First-principles data

DFT (r2SCAN) predicts that Ti17TaIr18 (space group P4/mmm, no. 123) has a cell volume of 536.4 Å³, a number of formula units Z of 1 and a volume per atom of 14.90 Å³.

DFT (r2SCAN) predicts that LiCaPaF8 (space group I-4, no. 82) has a volume of the conventional unit cell (22 atoms) of 301.2 Å³.

rev-vdW-DF2 predicts that SrCdOTe (space group Cmcm, no. 63) has a unit cell volume (Z = 4) of 388.6 Å³.

DFT (r2SCAN) gives TmMn4Al8 (space group I4/mmm) a cell volume of 397.8 Å³ and a number of atoms in the cell of 26.

DFT (r2SCAN) predicts that AcRhTe (space group P213, no. 198) has a unit cell volume of 330.5 Å³ and a number of atoms in the cell of 12.

DFT-PBEsol predicts that TlLaTe2 (space group R3m, no. 160) has a unit-cell volume (hexagonal axes) of 438.7 Å³ and a number of formula units Z of 3.

r²SCAN+D3(BJ) gives CH4N2Se (space group P4/nmm, no. 129) a cell volume (Z = 2) of 188.1 Å³ and a volume per atom of 11.76 Å³.

r²SCAN+U gives Fe2ScNbO6 (space group P1) a unit cell volume of 114.0 Å³ and a number of atoms in the cell of 10.

r²SCAN+U+rVV10 gives CuTcO4 (space group P-3) a volume of the conventional unit cell of 200.6 Å³ and a number of atoms in the cell of 12.

DFT (LDA) gives Nb2CrMn (space group Fm-3m) a unit cell volume of 220.5 Å³ and a number of atoms in the cell of 16.

DFT-PBEsol predicts that Ca3Mg3In2 (space group P-62m, no. 189) has a unit cell volume (Z = 1) of 228.7 Å³.

DFT-PBE predicts that OsRu3GeSn3 (space group P1, no. 1) has a volume of the conventional unit cell of 138.9 Å³ and a number of atoms in the cell of 8.

hybrid DFT (HSE06) gives ZrRuSi (space group Ima2, no. 46) a volume of the unit cell of 562.7 Å³ and a number of formula units Z of 12.

PET-OMat-S (machine-learned potential) predicts that La2CoSnO6 (space group P4/mmm, no. 123) has a cell volume (Z = 1) of 131.4 Å³.

DFT (r2SCAN) predicts that Rh5Pt4Zn (space group Pmmm, no. 47) has a volume of the conventional unit cell (Z = 1) of 143.2 Å³ and a volume per atom of 14.32 Å³.

EAM (force field) gives Ti4Cu5Ag (space group Cmmm) (remark: doubtful: it relaxed to a cell whose proportions differ from the given one's by over 8%) a unit-cell volume of 298.4 Å³ and a number of atoms in the cell of 20.